Computed values

Q: What does r2SCAN give for tetragonal MoW2Si3 (No. 129)?
A: The net magnetic moment is 0.00 μB per formula unit.